Crystal, Space group, Method, Result
LaNiIrO₆, "P312, No. 149", r2SCAN+U, VB1–VB2 splitting in the spin channel of the VBM 0.01 eV
Rh on ZnTe(001), -, DFT (r2SCAN), interface energy per unit area 0.93 J/m^2
beta-trisilicon tetranitride, -, DFT (r2SCAN), (∂Eg/∂T)_V at 300 K -0.29 meV/K; band gap ZPR at fixed lattice parameters -401 meV; explicit electron-phonon contribution to the Eg shift at 300 K (zero-point plus thermal) -439 meV
praseodymium tetraboride (PrB₄), "P4/mbm, No. 127", DFT (r2SCAN), optical reflectivity R at 450 nm 32 %; optical reflectivity R at 550 nm 31 %; optical reflectivity R at 633 nm 40 %; optical reflectivity R at 650 nm 41 %
Mg₁₄SiBi, "P6̄m2, No. 187", DFT (r2SCAN), bare intraband plasma frequency ħω_p 4.84 eV; lowest principal unscreened plasma frequency 4.38 eV; position of the lowest plasmon resonance 11.62 eV; plasmonic quality factor −ε1/ε2 at 633 nm 1.3; solar absorptance of an opaque sample 19 %; visible light transmittance of a 10 nm film 16 %
Mn6Ni16Si7, Fm-3m, DFT (r2SCAN), average Bader volume of Mn 11.9 Å^3; average Bader volume of Ni 11.8 Å^3; average Bader volume of Si 10.9 Å^3
ScZrCo, Cm, DFT (r2SCAN), closest Sc–Co contact distance 2.59 Å; closest Zr–Co contact distance 2.62 Å
Ag₂AuZn₃, "Fmmm, No. 69", DFT (r2SCAN), 400–700 nm absorption cross section per volume of a sphere in water in the small-particle limit 16 μm²/μm³; 700–1350 nm absorption cross section per volume of a sphere in water in the small-particle limit 2.3 μm²/μm³